First-principles data

| Crystal | Symmetry | Case | Theory | Result |
|---|---|---|---|---|
| PtNO2F6 | Cmmm | external pressure of 6 GPa | r2SCAN+D3(BJ) | cell parameter a 6.156 Å; b 6.645 Å; lattice parameter c 5.360 Å; volumetric mass density 5.379 g/cm3; mean nearest-neighbor separation 1.652 Å; shortest F–X distance (X in the first shell) 1.874 Å |
| Cs2GeP2 | Ibam | under biaxial strain of -3.6% in the (100) plane | HSE06 hybrid DFT | cell parameter a 7.838 Å; b 13.83 Å; lattice parameter c 6.171 Å; volumetric mass density 3.976 g/cm3; mean nearest-neighbor separation 2.791 Å; shortest Ge–X distance (X in the first shell) 2.339 Å |